Compound	Space group	System	Functional	Remark	Result
Tl₂Sn₃Te₄	No. 12	-	r²SCAN+rVV10	-	calculated Eg^SOC 0.00 eV
C₂₀H₂₈MgNa₂O₂₆	No. 12	-	r²SCAN+rVV10	-	Mg NQCC (absolute value) 1.57 MHz; highest zero-field quadrupole resonance frequency of the Mg nuclei 0.467 MHz
LaZn₂Sn₂	No. 139	-	DFT-r2SCAN	-	La-5d N(EF) per eV per La atom 0.32; La-4f N(EF) per eV per La atom 0.12; Zn-3d N(EF) per eV per Zn atom 0.006; Sn-5s N(EF) per eV per Sn atom 0.059; Sn-5p N(EF) per eV per Sn atom 0.24
silver(II) fluorosulfate (AgS₂O₆F₂)	No. 14	-	DFT-r2SCAN	-	saturation magnetic polarisation Js 0.071 T
Rh₂Ge	No. 225	-	DFT-r2SCAN	-	logarithmic moment ω_log of the Eliashberg spectral function at the r2SCAN level 12.7 meV; defect-free London length λL with the r2SCAN functional 31 nm; clean-limit coherence length (r2SCAN) 7542 nm; r2SCAN-calculated λ × mean-squared phonon energy 97 meV²
Y2BrCl2	C2/m	-	r²SCAN+rVV10	-	G 22.0 GPa; elastic modulus 55.0 GPa; negative ratio of transverse to axial strain 0.25; volumetric mass density 4.11 g/cm³; incompressibility K 35.6 GPa; universal elastic anisotropy index 0.47
HfNiZn	No. 189	-	DFT-r2SCAN	metallic, and in good metals electrons carry most of the heat	B/G ratio 3.04; longitudinal sound velocity vL 4.46 km/s; shear-wave speed cs 2.13 km/s; average sound speed v_avg 2.40 km/s; Debye temperature TD 289 K; glass limit of κ_lat 0.80 W/(m·K)
MgCu₂GeSe₄	No. 121	+1.5% axial strain in the [001] direction	DFT-PBEsol	-	frequency of the lowest Γ-point optical mode (negative values denote imaginary frequencies) 53.79 1/cm
AgInSnSe₄	No. 74	-	r²SCAN+rVV10	-	splitting of the top two valence bands 0.06 eV
LuNbO4	C2/m	-	DFT-r2SCAN	-	elastic stiffness constant C46 3.8 GPa
LiMnP₃O₉	No. 19	-	r²SCAN+U and HSE06	-	maximum longitudinal piezoelectric stress coefficient 0.08 C/m2; maximum longitudinal piezoelectric strain coefficient 1.1 pC/N; max. shear d coefficient 2.8 pC/N; absolute value of the hydrostatic piezoelectric charge coefficient 0.0 pC/N; maximum longitudinal g coefficient 18.2 mV m/N; highest electromechanical coupling constant K² (thickness mode) 0.1 %
LaNi₂AsN	No. 63	-	DFT-r2SCAN	-	first moment of the normalized lanthanum partial phonon density of states 127 1/cm; first moment of the normalized nickel partial phonon density of states 170 1/cm; first moment of the normalized arsenic partial phonon density of states 188 1/cm; first moment of the normalized nitrogen partial phonon density of states 370 1/cm
C₆H₃Cl₃	No. 15	-	rVV10	-	calculated min. direct gap 3.513 eV
MnNi2Al	Fm-3m	-	PET-OMat-S (machine-learned potential)	-	frequency of the lowest Γ-point optical mode (negative values denote imaginary frequencies) 165.2 1/cm
RbBa₂(N₃)₅	No. 13	-	DFT-HSE06	-	ion-clamped dielectric constant 2.91; n 1.71; birefringence Δn 0.119; below-bandgap Fresnel reflectance 0.068; electronic part of the polarisability (αel) 26.8 Å³ per formula unit
TiWCoPtSi₄	No. 8	-	DFT-r2SCAN	-	ΔHf -0.32 eV/atom
RuIrTe₄	No. 10	-	DFT-r2SCAN	-	G 56.0 GPa; elastic modulus 144 GPa; negative ratio of transverse to axial strain 0.29; volumetric mass density 9.36 g/cm³; incompressibility K 113 GPa; universal elastic anisotropy index 0.36
La₂SnSb	No. 63	-	r²SCAN+rVV10	-	principal EFG component Vzz at the Sn site -19.0 ×10²¹ V/m²; η of the EFG at Sn 0.04; principal EFG component Vzz at the Sb site -3.48 ×10²¹ V/m²; η of the EFG at Sb 0.03; Sb NQCC (absolute value) 45.6 MHz; highest zero-field quadrupole resonance frequency of the Sb nuclei 13.7 MHz
TiNb4	I4/m	at 3 GPa	DFT-r2SCAN	-	mean atomic volume 17.5 A^3/atom
CaYIn₂Te₄	No. 10	-	r²SCAN+rVV10	-	reflectivity for light of wavelength 450 nm 34 %; reflectivity for light of wavelength 550 nm 36 %; reflectivity for light of wavelength 633 nm 33 %; reflectivity for light of wavelength 650 nm 32 %
Mg2CoIrP2	Ibam	193Ir Mössbauer spectrum	DFT-r2SCAN	-	Ir IS vs. Ir metal -0.67 mm/s
cadmium cyanamide (112̄0) (R3̄m) on a germanium(110) (Fd3̄m) substrate	-	-	r²SCAN+rVV10	-	ideal work of separation 1.16 J/m^2; smallest cross-interface atomic separation 2.00 Å; dipole-induced potential shift at the interface -0.987 eV
HfAgSi	No. 187	-	DFT-r2SCAN	-	N(EF) 0.49 per eV per atom
Mo₈Cr	No. 139	-	BEEF-vdW	-	mean atomic volume 15.5 A^3/atom
Heusler Pd2HfAl	Fm-3m	(111) surface, ending in half a plane of Al over Pd	DFT-r2SCAN	-	perpendicular relaxation of the outermost aluminum atoms away from the slab's central plane -0.30 Å
titanium aluminum carbide 312 (0001) (P6₃/mmc) on a niobium pentoxide (100) (C2/c) substrate	-	-	r²SCAN+rVV10	-	smallest cross-interface atomic separation 1.95 Å; dipole-induced potential shift at the interface -0.21 eV
CaFeO(AsO₄)	No. 19	-	r²SCAN+U	-	density of states effective mass for electrons 25 mₑ; NC (300 K) 3.1e+21 per cm³; energy of the next same-spin conduction band above the lowest conduction band 0.00 eV; hole effective mass mh* 6.6 mₑ; mdh* 4.6 mₑ; Nv at 300 K 2.5e+20 per cm³
Hg₃SeTe₂	No. 186	-	DFT-PBEsol	-	mean atomic volume 32.6 A^3/atom
CsRbLi₂S₂	No. 99	-	SevenNet-l3i5 (machine-learned potential)	-	incompressibility 20 GPa
Al₄SnS₇	No. 31	300 K	DFT-r2SCAN	-	grain-interior phonon thermal conductivity parallel to a at 100 nm grain size 1.5 W/(m·K); intragranular κ_lat along the b axis (grain size 100 nm) 1.9 W/(m·K); c-axis κph within one 100 nm crystallite 2.7 W/(m·K)
Y₂ZnO₄	No. 12	substitutional N impurity at the O site, 4i site at (0.25, 0, 0.37)	r²SCAN with HSE06 band edges	-	(0/-) level relative to the valence band maximum 1.73 eV; (0/-) level's depth below the conduction band minimum 2.90 eV
C₁₁H₉N₃O₂	No. 4	-	r²SCAN+rVV10	-	2p orbital population per N atom (occupied states) 3.6; centre of gravity of the occupied N 2p states with respect to the top of the valence band -5.84 eV